AlScZr2 (space group P4/mmm) was studied in r2SCAN meta-GGA, where its states at the Fermi level per eV per atom of its element (Sc 3d) equals 0.97, its states at the Fermi level per eV per atom of its element (Zr 4d) equals 1.25 and its states at the Fermi level per eV per atom of its element (Al 3p) equals 0.15.